* CsCd4P3 [P4/mmm, No. 123], temperature: 900, bands: hse06, doping: 19: Boltzmann transport with scattering in proportion to the density of states (r2SCAN's bands fitted to HSE06's, with spin-orbit coupling) Seebeck coefficient α at 900 K for 10¹⁹ cm⁻³ electron doping with relaxation time τ ∝ 1/DOS -308 μV K⁻¹, Seebeck coefficient α at nh = 10¹⁹ cm⁻³ and T = 900 K with relaxation time τ ∝ 1/DOS 356 μV K⁻¹